First-principles data

DFT-HSE06 gives V(SH)S in No. 11 a theoretical band gap of 1.6 eV. DFT-r2SCAN gives La₆Rh₃Sn in No. 11 a states at Fermi level with spin-orbit coupling of 0.74 per eV per atom. PET-OMAD-S (machine-learned potential) predicts that Cd₂Hg₂SeTe₃ in No. 42 (remark: without LO-TO splitting) has a top optical phonon of 173 cm⁻¹. r²SCAN+rVV10 gives Cs₄Sn₃Br₁₀ in No. 139 a hole mass (in the ab plane) of 0.091 m_e. DD-RSH-CAM gives a P interstitial defect in alpha-Si₃N₄ (remark: further charges may be stable) a transition level above valence band (0/-1) of 4.16 eV, a transition level below conduction band (0/-1) of 3.13 eV, a transition level above valence band (-1/-3) of 5.63 eV and a transition level below conduction band (-1/-3) of 1.66 eV. DFT-r2SCAN gives the 193Ir Mössbauer spectrum of SmIrIn in No. 189 a mean isomer shift against Ir metal of 1.06 mm/s. r²SCAN+U predicts that BaSrFeO₄ in No. 63 has an electrons per atom (filled shells, Ba 5p) of 5.8, a band centre from the Fermi level (filled shells, Ba 5p) of -11.00 eV, an electrons per atom (filled shells, Fe 3d) of 5.6, a band centre from the Fermi level (filled shells, Fe 3d) of -6.19 eV, an electrons per atom (filled shells, O 2p) of 5.2 and a band centre from the Fermi level (filled shells, O 2p) of -2.52 eV. DFT-r2SCAN gives a neutral Cs vacancy in Cs₄CaF₅ in No. 87 (cell size N_atoms = 30) a density of states within about 0.4 eV of the Fermi level of 0.153 states/eV per atom. DFT-r2SCAN predicts that Ag₇Au in No. 225 has a states at the Fermi level per eV per atom of its element (Ag 4d) of 0.035 and a states at the Fermi level per eV per atom of its element (Au 5d) of 0.079. r²SCAN with HSE06 band edges gives Li incorporated on the Be sublattice in SrBe₃O₄ in No. 190 (crystallographic site 4f, x/a = 1/3, y/b = 2/3, z/c = 0.57) (remark: further charges may be stable) an emission width at 300 K (electron capture at charge 0) of 0.81 eV. DFT-r2SCAN gives La₃Cu₂Sn₂ in No. 71 a volume of 28 Å³ per atom. r²SCAN+rVV10 predicts that P-3m1 Ta2C(01-11) on R-3m CuAlO2(01-12) has a shortest distance across of 2.05 Å and an interface dipole of 0.82 eV.